DFT results

r2SCAN+U+rVV10 predicts that VSiF7 [No. 147] (remark: the magnetic order is undecided) has a largest atom-resolved magnetic moment of 1.54 μB, a magnetization of 0.18 T and a magnetic energy difference ΔE = E_other − EFM (lowest-energy other order) of 0.0 meV per magnetic atom.